At the DFT-PBEsol level, GeSiC2 [P3m1] shows a unit cell volume of 88.83 Å³ and a number of formula units Z of 2.